Computed values

Compound & Symmetry & Method & Remark & Result \\
\hline
Al$_3$BP$_4$ & No. 25 & DFT (r2SCAN) & - & unit cell volume (8 atoms) 145.2 Å³ \\
Ba$_2$Sc$_2$P$_2$C & No. 139 & SevenNet-l3i5 (machine-learned potential) & doubtful: it relaxed to a cell whose proportions differ from the given one's by over 8% & cell volume 374.1 Å³; number of formula units Z 2 \\
YNiAl$_2$ & No. 63 & BEEF-vdW & - & volume of the unit cell 286.2 Å³; number of atoms in the cell 16 \\
Zr$_2$V$_2$SSe$_7$ & No. 156 & r2SCAN+D3(BJ) & - & unit-cell volume (12 atoms) 270.7 Å³ \\